| Formula | Space group | Functional | Result |
|---|---|---|---|
| GaLaSe2 | Pm | DFT (PBEsol) | unit-cell volume 95.48 Å³; number of formula units Z 1 |
| CaNi2In2 | C2/m | r2SCAN meta-GGA | volume of the conventional unit cell 200.5 Å³; number of atoms in the cell 10 |
| defect chalcopyrite Ga2ZnS4 | - | r2SCAN+rVV10 | volume of the conventional unit cell 288.0 Å³; number of atoms in the cell 14 |
| Ni2ZrY | P2_1/m | r2SCAN meta-GGA | volume of the unit cell (Z = 2) 145.6 Å³ |
| GaMoN2 | P3m1 | DFT-LDA | unit cell volume 45.07 Å³; number of formula units Z 1 |
| Ag2La2Mg2SiGe3 | C2 | r2SCAN+SOC | cell volume (20 atoms) 424.2 Å³ |
| ZrSc | P-6m2 | r2SCAN meta-GGA | cell volume V (Z = 1) 47.92 Å³ |
| Al3YbSrO7 | Cmm2 | r2SCAN meta-GGA | volume of the conventional unit cell (Z = 4) 614.9 Å³ |
| AlZnIr2 | P4/mmm | rev-vdW-DF2 | unit cell volume (Z = 1) 54.81 Å³ |
| Mn3V2Ti | P4/mmm | r2SCAN meta-GGA | volume of the unit cell (Z = 1) 79.80 Å³ |
| FePtPdNi | Pmmm | WC | unit-cell volume 52.78 Å³; number of atoms in the cell 4 |
| Ba2GaAl7 | P-4m2 | r2SCAN meta-GGA | unit cell volume (10 atoms) 234.8 Å³ |
| Sc5AsSe4 | Immm | r2SCAN meta-GGA | unit cell volume 408.0 Å³; number of atoms in the cell 20 |
| BiPd2As | P-6m2 | PET-OMAD-S (machine-learned potential) | cell volume V (Z = 1) 78.54 Å³; volume per atom 19.64 Å³ |
| RhNi | I4_1/amd | r2SCAN meta-GGA | unit cell volume 99.36 Å³; number of atoms in the cell 8 |
| TiGe3N4O2 | P1 | r2SCAN meta-GGA | unit cell volume (Z = 1) 145.7 Å³ |
| Ga4HgP4Se | R3m | r2SCAN meta-GGA | unit cell volume (hexagonal axes) 650.4 Å³; number of atoms in the cell 30 |
| Ca2ThS3 | P-3m1 | DFT (PBEsol) | cell volume (Z = 1) 133.2 Å³ |
| Cu10Ag4PtNi | Pm | r2SCAN meta-GGA | unit-cell volume 211.4 Å³; number of atoms in the cell 16 |
| W3TaN4 | Amm2 | PET-OMAD-S (machine-learned potential) | cell volume V (16 atoms) 164.0 Å³ |
| SrAgScTeO6 | P21 | r2SCAN meta-GGA | unit cell volume 250.4 Å³; number of atoms in the cell 20 |
| 1T-TiSe2 | - | optB86b-vdW | unit cell volume (3 atoms) 64.35 Å³; volume per atom 21.45 Å³ |
| KSbO3 | R-3 | r2SCAN meta-GGA | conventional cell volume (hexagonal axes) 461.7 Å³; number of formula units Z 6; volume per atom 15.39 Å³ |
| delta-Ni2Al3 | - | SevenNet-l3i5 (machine-learned potential) | conventional cell volume 69.03 Å³; number of atoms in the cell 5 |
| TiCu2Ag2S4 | I-42m | TM | cell volume (18 atoms) 349.5 Å³ |
| Ga4V2O9 | P-3c1 | r2SCAN+U | cell volume V (30 atoms) 295.8 Å³; volume per atom 9.860 Å³ |
| TiNi4GeO8 | F-43m | PBE+U | cell volume (Z = 4) 585.2 Å³ |
| SrSnAs2O8 | P-3 | r2SCAN meta-GGA | cell volume 165.8 Å³; number of formula units Z 1 |
| Sc4PSeS2 | Imma | DFT (PBEsol) | volume of the unit cell 578.7 Å³; number of atoms in the cell 32; volume per atom 18.09 Å³ |
| Al2GaInN4 | P3m1 | SevenNet-l3i5 (machine-learned potential) | cell volume V 97.57 Å³; number of formula units Z 1 |
| RuMgLa | C2/m | r2SCAN meta-GGA | cell volume 278.4 Å³; number of formula units Z 4 |
| Hg2Mg2STe3 | Pmm2 | DFT (PBEsol) | volume of the unit cell (8 atoms) 249.4 Å³; volume per atom 31.18 Å³ |